orthorhombic MgCoBO$_4$ (space group Pnma), $\mathrm{Pr_{Mg}}$ defect by HSE06 (remark: 4f levels left out) -> transition level above valence band (+1/0) 3.24 eV, transition level below conduction band (+1/0) 1.16 eV
GaAs(110) on PdSe$_2$(001) by r2SCAN+rVV10 -> work of separation 0.370 J/m², shortest distance across 2.88 Å, interface dipole 0.209 eV
monoclinic TiVO$_4$ (space group C2/m) by r2SCAN+U -> shear modulus 108 GPa, Young's modulus 272 GPa
La2RhZn16 (space group R3m) by r2SCAN with the coupling to phonons -> Sommerfeld coefficient γ in r2SCAN, with any correction for spin-orbit coupling 29.55 mJ/(mol K²)
cubic La$_4$Pd$_{12}$Al (space group Im$\bar{3}$m) by r2SCAN -> reflectance (450 nm) 48 %, reflectance (550 nm) 48 %, reflectance (633 nm) 44 %, reflectance (650 nm) 44 %
orthorhombic CsNa$_2$P (space group Pmmn) by HSE06 -> computed band gap 0.98 eV
rhombohedral Ba$_3$Dy$_4$O$_9$ (space group R32) by r2SCAN -> Miller ratio 0.012 pm/V
monoclinic Sc$_2$Se$_3$ (space group C2/m) by PBEsol -> volume 23.2 Å³ per atom
Cs5FeO4 (space group P21/c) by r2SCAN+U+rVV10 -> nearest neighbours (Fe–O) 1.90 Å, nearest neighbours (Cs–O) 2.71 Å
Ta$_2$N(0001) on Sc$_2$O$_2$S(0001) by r2SCAN+rVV10 -> shortest distance across 2.05 Å, interface dipole 1.45 eV
cubic Cs$_2$RbPuF$_6$ (space group Fm$\bar{3}$m) by r2SCAN+U -> magnetic moment 0.50 μB per atom
tetragonal Ba$_2$CaAu$_4$Ga$_3$ (space group P$\bar{4}$m2) by r2SCAN -> colour CIELAB (L*) 81, colour CIELAB (a*) 3, colour CIELAB (b*) 1, colour CIELAB (C*) 3
hexagonal Cs$_2$NaGaF$_6$, conduction electrons by HSE06 with spin–orbit coupling -> Seebeck coefficient at 300 K (doping 1e+18 per cm³) -399 μV/K, Seebeck coefficient at 300 K (doping 1e+19 per cm³) -208 μV/K, Seebeck coefficient at 300 K (doping 1e+20 per cm³) -66 μV/K
YGe0.5Ga0.5 (space group Cmcm), random alloy by r2SCAN -> formation energy -0.90 eV per atom
full-Heusler TiMnRh$_2$ by r2SCAN -> colour CIELAB (L*) 79, colour CIELAB (a*) -4, colour CIELAB (b*) -1, colour CIELAB (C*) 4
CuIrF6 (space group P-1), at 600 K by r2SCAN -> frequency below which heat is carried in 100 nm grains (50%) 63 cm-1, frequency below which heat is carried in 100 nm grains (90%) 202 cm-1